First-principles data

When Be2F3I (Cm) is calculated with HSE06+D3, the smallest first-neighbour distance of beryllium is 1.545 Å and the largest Be–ligand distance in the first coordination shell is 1.567 Å.